Simulation summary

When Mo3InC2 (space group P63/mmc) is calculated with SOGGA, the cell volume V (12 atoms) is 154.4 Å³.
When Hg$_{2}$(CN)Cl (space group P4mm, No. 99) is calculated with r2SCAN+rVV10, the cell volume V (Z = 1) is 136.2 Å³.
When Cu2CoSnS4 (space group I-42m) is calculated with r²SCAN (remark: not the ground state), the volume of the conventional unit cell (Z = 2) is 310.3 Å³.
When Ta$_{2}$NbSiB (space group Cmmm, No. 65) is calculated with PBE, the volume of the conventional unit cell (Z = 4) is 286.8 Å³.
When Sc$_{3}$YN (space group Pm$\bar{3}$m, No. 221) is calculated with LDA, the conventional cell volume (Z = 1) is 92.85 Å³.
We ran r²SCAN on BaCaGa4O8 (space group Imm2) and found that its unit cell volume is 390.3 Å³ and its number of formula units Z is 2.
When CaBi$_{2}$Se$_{4}$ (space group Imma, No. 74) is calculated with r²SCAN, the conventional cell volume is 833.0 Å³ and the number of formula units Z is 4.
We ran r²SCAN on LiInI (space group C2/m) and found that its volume of the conventional unit cell is 804.0 Å³ and its number of atoms in the cell is 24.
We ran GFN1-xTB (tight binding) on AlB$_{5}$P$_{6}$ (space group Amm2, No. 38) and found that its unit cell volume (24 atoms) is 422.2 Å³.
We ran r²SCAN on Co$_{5}$AgCu (space group I4mm, No. 107) and found that its volume of the conventional unit cell (14 atoms) is 167.8 Å³ and its volume per atom is 11.99 Å³.
We ran r2SCAN+rVV10 on HgCdAs2P2 (space group C2221) and found that its volume of the unit cell is 558.2 Å³ and its number of formula units Z is 4.
When Al3B28 (space group P1) is calculated with r²SCAN, the volume of the unit cell (62 atoms) is 485.5 Å³.
We ran PBEsol on NbNiNO (space group P4/nmm, No. 129) and found that its unit cell volume is 73.93 Å³ and its number of formula units Z is 2.
When Li$_{2}$InPb (space group Fm$\bar{3}$m, No. 225) is calculated with r²SCAN, the conventional cell volume (Z = 4) is 330.2 Å³.
When Al4NPAs2 (space group R3m) is calculated with PET-MAD-S 1.6 (machine-learned potential), the unit-cell volume (hexagonal axes, 24 atoms) is 454.4 Å³ and the volume per atom is 18.93 Å³.
When Ag2HgGeTe4 (space group I-42m) is calculated with HSE06, the unit cell volume (16 atoms) is 517.9 Å³.